Computed values

Li<sub>2</sub>PuBr<sub>6</sub> (space group P-31m) by r2SCAN+rVV10 => layer electron affinity 6.38 eV, layer net moment 4 μB per formula unit, layer thickness between outermost nuclei 3.09 Å, layer strain when freed 0.2 %, layer spacing in the crystal 6.26 Å, shortest contact between layers 3.90 Å